First-principles data

| compound | space group | case | functional | result |
|---|---|---|---|---|
| copper nickel oxide CuNi9O10 | P-1, no. 2 | T = 600 K | r2SCAN+U | median phonon MFP for thermal transport 17 nm; median velocity of the phonons responsible for heat conduction 3.5 km/s; thermal-conductivity-weighted median phonon lifetime 4.1 ps |
| Mg2Pd3O8 | C2/m | at 300 K | r²SCAN | median phonon MFP for thermal transport 110 nm; median velocity of the phonons responsible for heat conduction 3.6 km/s; thermal-conductivity-weighted median phonon lifetime 26 ps |
| marcasite-type ruthenium ditelluride | - | T = 300 K | r²SCAN | median phonon MFP for thermal transport 72 nm; median velocity of the phonons responsible for heat conduction 2.5 km/s; thermal-conductivity-weighted median phonon lifetime 29 ps |
| barium magnesium oxide BaMgO2 | Cmcm, no. 63 | T = 300 K | r²SCAN | median phonon MFP for thermal transport 21 nm; median velocity of the phonons responsible for heat conduction 2.9 km/s; thermal-conductivity-weighted median phonon lifetime 8.0 ps |
| double perovskite Ca2InTaO6 | - | T = 300 K | r²SCAN | median phonon MFP for thermal transport 37 nm; median velocity of the phonons responsible for heat conduction 3.2 km/s; thermal-conductivity-weighted median phonon lifetime 8.5 ps |
| breathing pyrochlore CuInCr4S8 | - | T = 300 K | r²SCAN | median phonon MFP for thermal transport 170 nm; median velocity of the phonons responsible for heat conduction 2.9 km/s; thermal-conductivity-weighted median phonon lifetime 47 ps |
| boron subarsenide (B6As) | - | T = 300 K | r²SCAN | median phonon MFP for thermal transport 550 nm; median velocity of the phonons responsible for heat conduction 6.2 km/s; thermal-conductivity-weighted median phonon lifetime 95 ps |
| pyrochlore Tm2Mn2O7 | - | T = 600 K | r2SCAN+U | median phonon MFP for thermal transport 13 nm; median velocity of the phonons responsible for heat conduction 3.5 km/s; thermal-conductivity-weighted median phonon lifetime 4.6 ps |
| Cu2FeAlO4 | P-3m1 | at 600 K | r2SCAN+U | median phonon MFP for thermal transport 33 nm; median velocity of the phonons responsible for heat conduction 4.0 km/s; thermal-conductivity-weighted median phonon lifetime 7.9 ps |
| C2 Ca1 Ni1 O6 | R-3, no. 148 | T = 300 K | r2SCAN+U | median phonon MFP for thermal transport 26 nm; median velocity of the phonons responsible for heat conduction 3.6 km/s; thermal-conductivity-weighted median phonon lifetime 5.3 ps |
| normal spinel magnesium orthotitanate | - | T = 300 K | r²SCAN | median phonon MFP for thermal transport 68 nm; median velocity of the phonons responsible for heat conduction 4.9 km/s; thermal-conductivity-weighted median phonon lifetime 14 ps |
| NaAlMo2O8 (sodium aluminum molybdate) | C2/c, no. 15 | T = 300 K | r²SCAN | median phonon MFP for thermal transport 3.3 nm; median velocity of the phonons responsible for heat conduction 2.2 km/s; thermal-conductivity-weighted median phonon lifetime 1.6 ps |
| manganese indium gallium sulfide MnInGaS4 | R3m, no. 160 | T = 600 K | r2SCAN+rVV10 | median phonon MFP for thermal transport 15 nm; median velocity of the phonons responsible for heat conduction 2.1 km/s; thermal-conductivity-weighted median phonon lifetime 6.6 ps |
| Al2V2O7 | C2/c | at 300 K | r2SCAN+U | median phonon MFP for thermal transport 10 nm; median velocity of the phonons responsible for heat conduction 3.3 km/s; thermal-conductivity-weighted median phonon lifetime 3.1 ps |
| Zr-Ru-Pd-Bi compound Zr2RuPdBi2 | I-42d, no. 122 | T = 600 K | r²SCAN | median phonon MFP for thermal transport 35 nm; median velocity of the phonons responsible for heat conduction 2.2 km/s; thermal-conductivity-weighted median phonon lifetime 14 ps |
| Ca1 O6 Te1 Ti1 | P-31c, no. 163 | T = 600 K | r²SCAN | median phonon MFP for thermal transport 13 nm; median velocity of the phonons responsible for heat conduction 3.2 km/s; thermal-conductivity-weighted median phonon lifetime 4.1 ps |
| lanthanum beryllium indium sulfide La3BeInS7 | P63, no. 173 | T = 300 K | r²SCAN | median phonon MFP for thermal transport 58 nm; median velocity of the phonons responsible for heat conduction 2.4 km/s; thermal-conductivity-weighted median phonon lifetime 16 ps |
| Mg31ZnO32 | Pm-3m | at 300 K | r²SCAN | median phonon MFP for thermal transport 220 nm; median velocity of the phonons responsible for heat conduction 6.2 km/s; thermal-conductivity-weighted median phonon lifetime 38 ps |
| SrMgCr(PO4)2 | P-1 | at 300 K | r2SCAN+U | median phonon MFP for thermal transport 14 nm; median velocity of the phonons responsible for heat conduction 3.1 km/s |
| cobalt platinum oxide Co2Pt2O7 | Fd-3m, no. 227 | T = 300 K | r2SCAN+U | median phonon MFP for thermal transport 40 nm; median velocity of the phonons responsible for heat conduction 3.2 km/s; thermal-conductivity-weighted median phonon lifetime 9.9 ps |
| CuZnP2O7 | P-1 | at 600 K | r²SCAN | median phonon MFP for thermal transport 11 nm; median velocity of the phonons responsible for heat conduction 2.9 km/s; thermal-conductivity-weighted median phonon lifetime 3.1 ps |
| zinc vanadium oxide Zn2V3O8 | P1, no. 1 | T = 300 K | r2SCAN+U | median phonon MFP for thermal transport 84 nm; median velocity of the phonons responsible for heat conduction 3.6 km/s; thermal-conductivity-weighted median phonon lifetime 22 ps |
| S1 Se2 | C2, no. 5 | T = 300 K | r2SCAN+rVV10 | median phonon MFP for thermal transport 11 nm; median velocity of the phonons responsible for heat conduction 1.9 km/s; thermal-conductivity-weighted median phonon lifetime 5.2 ps |
| strontium manganese phosphide SrMn2P2 | I4/mmm, no. 139 | T = 600 K | r²SCAN | median phonon MFP for thermal transport 7.5 nm; median velocity of the phonons responsible for heat conduction 2.5 km/s; thermal-conductivity-weighted median phonon lifetime 3.1 ps |
| double perovskite Sr2LuIrO6 | - | T = 300 K | r²SCAN | median phonon MFP for thermal transport 23 nm; median velocity of the phonons responsible for heat conduction 2.6 km/s; thermal-conductivity-weighted median phonon lifetime 8.4 ps |
| orthorhombic silicon diselenide | - | T = 600 K | r2SCAN+rVV10 | median phonon MFP for thermal transport 8.2 nm; median velocity of the phonons responsible for heat conduction 3.5 km/s; thermal-conductivity-weighted median phonon lifetime 2.5 ps |
| KLiYF5 (KLYF) | P21/c, no. 14 | T = 300 K | r²SCAN | median phonon MFP for thermal transport 13 nm; median velocity of the phonons responsible for heat conduction 2.6 km/s; thermal-conductivity-weighted median phonon lifetime 4.4 ps |
| I1 Mn1 O2 Sr1 | Cmcm, no. 63 | T = 600 K | r2SCAN+U | median phonon MFP for thermal transport 5.1 nm; median velocity of the phonons responsible for heat conduction 2.8 km/s; thermal-conductivity-weighted median phonon lifetime 1.1 ps |
| LiU3O8 | Amm2 | at 600 K | r2SCAN+U | median phonon MFP for thermal transport 11 nm; median velocity of the phonons responsible for heat conduction 2.8 km/s; thermal-conductivity-weighted median phonon lifetime 3.3 ps |
| RbBiTe2 | R-3m | at 300 K | r2SCAN+rVV10 | median phonon MFP for thermal transport 9.4 nm; median velocity of the phonons responsible for heat conduction 1.4 km/s; thermal-conductivity-weighted median phonon lifetime 7.0 ps |
| Ag1 Cu1 O4 P1 | I-4, no. 82 | T = 300 K | r²SCAN | median phonon MFP for thermal transport 13 nm; median velocity of the phonons responsible for heat conduction 2.1 km/s; thermal-conductivity-weighted median phonon lifetime 5.0 ps |
| CuV3O8 | P-1 | at 600 K | r²SCAN | median phonon MFP for thermal transport 12 nm; median velocity of the phonons responsible for heat conduction 3.1 km/s; thermal-conductivity-weighted median phonon lifetime 3.7 ps |